Simulation summary

Compound, Symmetry, Theory, Result
Al4AsP3, "Pmm2, No. 25", DFT-LDA, unit cell volume 165.1 Å³; number of formula units Z 1
Ga2B6N5P3, "P3m1, No. 156", r2SCAN meta-GGA, unit cell volume 152.3 Å³; number of formula units Z 1
Sc4C2S, "Cmcm, No. 63", r2SCAN+rVV10, unit cell volume 431.2 Å³; number of formula units Z 4
MgHg2Zn2S5, "Imm2, No. 44", r2SCAN meta-GGA, unit cell volume 450.7 Å³; number of formula units Z 2
KAlPH, "P63mc, No. 186", AM05, unit cell volume (Z = 2) 162.7 Å³
sodium hexafluoroniobate(V) (NaNbF6), "R-3, No. 148", r2SCAN meta-GGA, "unit cell volume (hexagonal axes, 24 atoms) 421.4 Å³; volume per atom 17.56 Å³"
Mn2CoPO7, "Cm, No. 8", PBE+U, unit cell volume 256.5 Å³; number of atoms in the cell 22
B2 NiGa, Pm-3m, r2SCAN+D4, unit cell volume (Z = 1) 23.56 Å³; volume per atom 11.78 Å³
HfZrRh6, "P4/mmm, No. 123", BEEF-vdW, unit cell volume (8 atoms) 124.7 Å³
CeY, "R-3m, No. 166", PET-OMat-S (machine-learned potential), "unit cell volume (hexagonal axes, 6 atoms) 185.7 Å³"
orthorhombic GeS, Pnma, r2SCAN+rVV10, unit cell volume 168.6 Å³; number of formula units Z 4
TaAl10, Fd-3m, r2SCAN meta-GGA, unit cell volume (Z = 16) 3110 Å³
BeHgSi2N4, C222, mBEEF, unit cell volume (16 atoms) 246.5 Å³
Sc2Co2Ni15, "R-3m, No. 166", r2SCAN meta-GGA, "unit cell volume (hexagonal axes, Z = 3) 673.7 Å³"
RaBaAs, "R3m, No. 160", r2SCAN+rVV10, unit cell volume (hexagonal axes) 491.3 Å³; number of atoms in the cell 9; volume per atom 54.59 Å³
YSc2N3, "I4/mmm, No. 139", PET-MAD-S 1.6 (machine-learned potential), unit cell volume 150.4 Å³; number of atoms in the cell 12
RbPd2, "Fd-3m, No. 227", DFT (PBEsol), unit cell volume 488.6 Å³; number of atoms in the cell 24; volume per atom 20.36 Å³
Ba2MgPd, R3m, MACE-MPA-0 (machine-learned potential), unit cell volume (hexagonal axes) 493.9 Å³; number of atoms in the cell 12; volume per atom 41.16 Å³
W2MoTe6, "P-6m2, No. 187", rev-vdW-DF2, unit cell volume (9 atoms) 236.8 Å³
Mg2Pt3Ga5, "Cmc21, No. 36", r2SCAN meta-GGA, unit cell volume 677.2 Å³; number of formula units Z 4
beta-strontium dibromide, "Fm-3m, No. 225", r2SCAN+rVV10, unit cell volume 397.4 Å³; number of formula units Z 4; volume per atom 33.12 Å³
Mg4SnTe2Se3, Cm, PET-OMat-S (machine-learned potential), unit cell volume (20 atoms) 626.4 Å³
Pb2SnTiO6, "P4/mmm, No. 123", PET-MAD-S 1.6+D3(BJ) (machine-learned potential), unit cell volume 127.8 Å³; number of atoms in the cell 10; volume per atom 12.78 Å³
Au2Al3, P-3m1, PET-OMAD-S (machine-learned potential), unit cell volume (5 atoms) 87.87 Å³; volume per atom 17.57 Å³
silver aluminum disulfide (AgAlS2), "Pna21, No. 33", HSE06 hybrid DFT, unit cell volume 343.9 Å³; number of formula units Z 4
FrRb2Ag3P2, R-3m, r2SCAN meta-GGA, "unit cell volume (hexagonal axes, 24 atoms) 716.9 Å³; volume per atom 29.87 Å³"
In2GaPSb2, "Cm, No. 8", r2SCAN meta-GGA, unit cell volume (Z = 2) 355.4 Å³
WZ indium(III) phosphide, -, DFT (PBE), unit cell volume 105.7 Å³; number of atoms in the cell 4
Ca4Mn2Fe7O17, P1, PBE+U, unit cell volume 367.2 Å³; number of atoms in the cell 30
BaLuAgSe2S, Cmcm, r2SCAN+rVV10, unit cell volume 598.3 Å³; number of atoms in the cell 24; volume per atom 24.93 Å³
Cu4O3, "I-43d, No. 220", r2SCAN meta-GGA, unit cell volume 353.1 Å³; number of formula units Z 4; volume per atom 12.61 Å³
BaAu2Si, "Pmmn, No. 59", r2SCAN+rVV10, unit cell volume (Z = 2) 196.4 Å³